Computed values

Task: estimate the r2SCAN result for MnNi5 (Cmmm).
Answer: largest atomic moment 3.53 μB, magnetisation 1.24 T, size of the spin polarisation at Fermi level 50 % and lead of parallel spins over the best other order 54 meV per magnetic atom

Task: estimate the r2SCAN result for a neutral N-site vacancy in WC-type NbN (P6̄m2) (N-rich).
Answer: formation energy 4.69 eV

Task: estimate the r2SCAN+rVV10 result for Ba2MgIn2P4 (C2/m).
Answer: electrons per atom (filled shells, Ba 5p) 6.0, band centre from the valence band top (filled shells, Ba 5p) -13.76 eV, electrons per atom (filled shells, In 5s) 1.0, band centre from the valence band top (filled shells, In 5s) -6.82 eV, electrons per atom (filled shells, In 5p) 1.9 and electrons per atom (filled shells, P 3p) 4.4

Task: estimate the r2SCAN result for a Hf contact to ZnTe(110).
Answer: interface energy 0.44 J/m²